First-principles data

When Sb3Ga3N5As [P3m1] (on the lattice of In3Ga3N5As) is calculated with hybrid DFT (HSE06), the theoretical bandgap is 0.00 eV.